[r2SCAN with spin–orbit coupling] KBiP2S7 (No. 14): valence-band spin splitting Δv = 0.00 meV, spin-splitting parameter α of the valence band = 0.00 eV Å, conduction-band spin splitting Δc = 0.00 meV, spin-splitting coefficient α for conduction electrons = 0.00 eV Å
[r2SCAN with spin–orbit coupling] C9H7FO4 (No. 2): valence-band spin splitting Δv = 0.00 meV, spin-splitting parameter α of the valence band = 0.00 eV Å, conduction-band spin splitting Δc = 0.00 meV, spin-splitting coefficient α for conduction electrons = 0.00 eV Å